CsNO3 (cesium nitrate) (P31)
functional: DFT-r2SCAN
5p orbital population per Cs atom (occupied states): 6.0
occupied Cs 5p band center relative to the valence band maximum: -6.12 eV
2p orbital population per N atom (occupied states): 1.8
occupied N 2p band center relative to the valence band maximum: -7.66 eV
2p orbital population per O atom (occupied states): 4.5
occupied O 2p band center relative to the valence band maximum: -2.93 eV

RbHgSbCl6 (P312)
functional: r2SCAN+rVV10
4p orbital population per Rb atom (occupied states): 6.0
occupied Rb 4p band center relative to the valence band maximum: -9.26 eV
5d orbital population per Hg atom (occupied states): 10
occupied Hg 5d band center relative to the valence band maximum: -5.67 eV
5s orbital population per Sb atom (occupied states): 2.0
occupied Sb 5s band center relative to the valence band maximum: -6.90 eV

Tb2GeB2O8 (Pbcn)
functional: DFT-r2SCAN
5d orbital population per Tb atom (occupied states): 1.1
occupied Tb 5d band center relative to the valence band maximum: -2.62 eV
4s orbital population per Ge atom (occupied states): 0.5
occupied Ge 4s band center relative to the valence band maximum: -7.07 eV
4p orbital population per Ge atom (occupied states): 1.0
occupied Ge 4p band center relative to the valence band maximum: -4.01 eV

K2BaUF8 (I-4m2)
functional: r2SCAN+U
3p orbital population per K atom (occupied states): 6.0
occupied K 3p band center relative to the valence band maximum: -12.23 eV
5p orbital population per Ba atom (occupied states): 5.9
occupied Ba 5p band center relative to the valence band maximum: -11.44 eV
6d orbital population per U atom (occupied states): 1.1
occupied U 6d band center relative to the valence band maximum: -5.24 eV

HgSnSe (Cmcm)
functional: r2SCAN+rVV10
5d orbital population per Hg atom (occupied states): 10
band center ε_5d − EF of occupied Hg states: -6.67 eV
5s orbital population per Sn atom (occupied states): 1.8
band center ε_5s − EF of occupied Sn states: -6.38 eV
5p orbital population per Sn atom (occupied states): 2.0
4p orbital population per Se atom (occupied states): 4.5

LaRh3C (Pm-3m)
functional: DFT-r2SCAN
2p orbital population per C atom (occupied states): 3.1
band center ε_2p − EF of occupied C states: -5.69 eV

Ni2Ir (Cmcm)
functional: DFT-r2SCAN
3d orbital population per Ni atom (occupied states): 8.7
band center ε_3d − EF of occupied Ni states: -2.24 eV
5d orbital population per Ir atom (occupied states): 8.0
band center ε_5d − EF of occupied Ir states: -3.57 eV

K3Ac2ScS6 (C2/m)
functional: r2SCAN+rVV10
3p orbital population per S atom (occupied states): 4.9
occupied S 3p band center relative to the valence band maximum: -1.09 eV